First-principles data

According to r2SCAN, from the Fermi surface, SrCa2 (Immm) has an average plasma frequency ω_p of 3.67 eV. According to r2SCAN, from the Fermi surface, Nb₂Ta₄C₅ (C2/m, #12) has an average plasma frequency ω_p of 3.82 eV. At the r2SCAN, from the Fermi surface level, CuAl2-type NiTa₂ (I4/mcm, #140) shows an average plasma frequency ω_p of 3.92 eV. At the r2SCAN, from the Fermi surface level, Au₂Sr₃ (R3̄, #148) shows an average plasma frequency ω_p of 2.28 eV.